{"formula": "gadolinium aluminum garnet (Al5Gd3O12)", "xc": "HSE06, on the structure from r2SCAN, of the electrons alone, at long wavelengths", "birefringence at the HSE06 level": 0.000, "HSE06 refractive index": 1.842}
{"formula": "HfSi2O6", "sg": "C2/c, monoclinic", "xc": "HSE06, on the structure from r2SCAN, of the electrons alone, at long wavelengths", "birefringence at the HSE06 level": 0.042, "HSE06 refractive index": 1.681}
{"formula": "LiBO2", "sg": "R-3c", "xc": "HSE06, on the structure from r2SCAN, of the electrons alone, at long wavelengths", "birefringence at the HSE06 level": 0.116, "HSE06 refractive index": 1.598}
{"formula": "Hf3GeO8", "sg": "I-42m", "xc": "HSE06, on the structure from r2SCAN, of the electrons alone, at long wavelengths", "birefringence at the HSE06 level": 0.067, "HSE06 refractive index": 2.067}